1. monoclinic Sn9TiO20 (C2/m), Nb_Ti: r²SCAN with HSE06 band edges (remark: further charges may be stable; Its formation energy is below zero at every Fermi level, so either the crystal takes up this defect in bulk, or a competing phase that would limit it isn't listed) number of singly occupied orbitals in the +1 charge state 0.00, number of singly occupied orbitals in the 0 charge state 1
2. half-Heusler SnCoTa (F-43m), V_Ta: r²SCAN with HSE06 band edges number of singly occupied orbitals in the -1 charge state 2, number of singly occupied orbitals in the -2 charge state 3, number of singly occupied orbitals in the -3 charge state 2
3. orthorhombic CaZrO3 (Pnma), Cl on O's site, site 4c at 0.46 0.25 0.61: r²SCAN with HSE06 band edges (remark: further charges may be stable) number of singly occupied orbitals in the +1 charge state 0.00, number of singly occupied orbitals in the 0 charge state 1
4. orthorhombic ZnMg2O3 (Cmc21), O_i: r²SCAN with HSE06 band edges (remark: further charges may be stable) number of singly occupied orbitals in the +1 charge state 1, number of singly occupied orbitals in the 0 charge state 0.00, number of singly occupied orbitals in the -2 charge state 0.00
5. orthorhombic Al4CaS7 (Pmn21), S_Al, Wyck. 4b, frac. coords. 0.12 0.65 0.22: r²SCAN with HSE06 band edges (remark: further charges may be stable) number of singly occupied orbitals in the +1 charge state 0.00, number of singly occupied orbitals in the 0 charge state 1, number of singly occupied orbitals in the -1 charge state 0.00, number of singly occupied orbitals in the -3 charge state 0.00
6. trigonal SnBiSbO6 (P-31c), V_Sb: r²SCAN with HSE06 band edges number of singly occupied orbitals in the +2 charge state 1, number of singly occupied orbitals in the 0 charge state 1, number of singly occupied orbitals in the -2 charge state 1, number of singly occupied orbitals in the -3 charge state 0.00, number of singly occupied orbitals in the -5 charge state 0.00
7. Mg2SiO4 (P-3m1), Al on Si's site: r²SCAN with HSE06 band edges (remark: further charges may be stable) number of singly occupied orbitals in the 0 charge state 1, number of singly occupied orbitals in the -1 charge state 0.00
8. B-tantala (C2/c), Cu_Ta: r²SCAN with HSE06 band edges (remark: further charges may be stable) number of singly occupied orbitals in the +3 charge state 3, number of singly occupied orbitals in the +1 charge state 1, number of singly occupied orbitals in the -2 charge state 2, number of singly occupied orbitals in the -3 charge state 1, number of singly occupied orbitals in the -4 charge state 0.00
9. zinc-blende gallium(III) arsenide, Ce_Ga: r²SCAN with HSE06 band edges number of singly occupied orbitals in the +1 charge state 0.00, number of singly occupied orbitals in the 0 charge state 1
10. monoclinic zirconium dioxide (P21/c), Co_Zr: r²SCAN with HSE06 band edges number of singly occupied orbitals in the +2 charge state 1, number of singly occupied orbitals in the +1 charge state 2, number of singly occupied orbitals in the -1 charge state 4, number of singly occupied orbitals in the -2 charge state 3, number of singly occupied orbitals in the -3 charge state 2
11. CaAl2O4 (P21/m), interstitial O: r²SCAN with HSE06 band edges (remark: further charges may be stable) number of singly occupied orbitals in the +1 charge state 1, number of singly occupied orbitals in the 0 charge state 0.00, number of singly occupied orbitals in the -1 charge state 1, number of singly occupied orbitals in the -2 charge state 0.00
12. Ag2SeO3 (P21/c), Ag vacancy, site 4e at 0.22 0.75 0.1: r²SCAN with HSE06 band edges (remark: further charges may be stable) number of singly occupied orbitals in the 0 charge state 1, number of singly occupied orbitals in the -1 charge state 0.00
13. rhombohedral ZnInGaO4 (indium gallium zinc oxide) (R3m), Mg_In: r²SCAN with HSE06 band edges number of singly occupied orbitals in the +1 charge state 0.00, number of singly occupied orbitals in the 0 charge state 1, number of singly occupied orbitals in the -1 charge state 0.00
14. orthorhombic ordered Mg0.5Zn0.5Se (Pmc21), Zn_Se, Wyck. 2b, frac. coords. 0.5 0.34 0.87: r²SCAN+rVV10 with HSE06 band edges (remark: further charges may be stable) number of singly occupied orbitals in the +2 charge state 0.00, number of singly occupied orbitals in the +1 charge state 1, number of singly occupied orbitals in the 0 charge state 0.00, number of singly occupied orbitals in the -1 charge state 1
15. tetragonal CdAg2O4 (I41/a), N_O: r²SCAN with HSE06 band edges number of singly occupied orbitals in the 0 charge state 1, number of singly occupied orbitals in the -1 charge state 0.00
16. monoclinic InLaGeS4 (P21), Sb_Ge: r²SCAN+rVV10 with HSE06 band edges number of singly occupied orbitals in the +1 charge state 0.00, number of singly occupied orbitals in the 0 charge state 1, number of singly occupied orbitals in the -1 charge state 0.00